When Ba₂MgSeO₆ (space group Fm3̄m, no. 225) is calculated with DFT-PBEsol, the longitudinal speed of sound in a polycrystal is 6.135 km/s, the transverse speed of sound in a polycrystal is 3.580 km/s and the elastic Debye temperature is 509.8 K. When Mn5Ru (space group Cmmm) is calculated with DFT-PBEsol (remark: doubtful), the longitudinal speed of sound in a polycrystal is 6.057 km/s, the transverse speed of sound in a polycrystal is 3.601 km/s and the elastic Debye temperature is 528.1 K. We ran HISS on Mg4STeSe2 (space group Amm2) and found that its longitudinal speed of sound in a polycrystal is 4.755 km/s, its transverse speed of sound in a polycrystal is 2.350 km/s and its elastic Debye temperature is 262.1 K. We ran PET-OMAD-S (machine-learned potential) on Nb₃Cu (space group Pm3̄n, no. 223) and found that its longitudinal speed of sound in a polycrystal is 4.916 km/s, its transverse speed of sound in a polycrystal is 2.260 km/s and its elastic Debye temperature is 299.8 K. We ran DFT-PBEsol on Al₅P₂Sb₃ (space group C2, no. 5) and found that its longitudinal speed of sound in a polycrystal is 5.481 km/s, its transverse speed of sound in a polycrystal is 3.058 km/s and its elastic Debye temperature is 345.5 K. We ran DFT-PBEsol on Y₃SiN (space group Pm3̄m, no. 221) and found that its longitudinal speed of sound in a polycrystal is 6.167 km/s, its transverse speed of sound in a polycrystal is 3.664 km/s and its elastic Debye temperature is 444.5 K. When ZrTa3Al2 (space group Fmm2) is calculated with DFT-PBEsol, the longitudinal speed of sound in a polycrystal is 5.179 km/s, the transverse speed of sound in a polycrystal is 2.954 km/s and the elastic Debye temperature is 375.9 K. We ran DFT-PBEsol on Pt₄AgTiCu₄ (space group Pmmm, no. 47) and found that its longitudinal speed of sound in a polycrystal is 4.537 km/s, its transverse speed of sound in a polycrystal is 2.214 km/s and its elastic Debye temperature is 309.1 K. When L12 TiNi3 (space group Pm-3m) is calculated with DFT-r2SCAN, the longitudinal speed of sound in a polycrystal is 6.572 km/s, the transverse speed of sound in a polycrystal is 3.600 km/s and the elastic Debye temperature is 530.8 K. When MgNbFeAl (space group F-43m) is calculated with PET-OMat-S (machine-learned potential), the longitudinal speed of sound in a polycrystal is 6.225 km/s, the transverse speed of sound in a polycrystal is 3.268 km/s and the elastic Debye temperature is 443.3 K. When ZnCd₃SSeTe₂ (space group Cm, no. 8) is calculated with DFT-PBEsol, the longitudinal speed of sound in a polycrystal is 3.616 km/s, the transverse speed of sound in a polycrystal is 1.751 km/s and the elastic Debye temperature is 191.8 K. We ran DFT-r2SCAN on Ni2Pd4AgBi (space group P4/mmm) and found that its longitudinal speed of sound in a polycrystal is 4.109 km/s, its transverse speed of sound in a polycrystal is 1.905 km/s and its elastic Debye temperature is 257.1 K.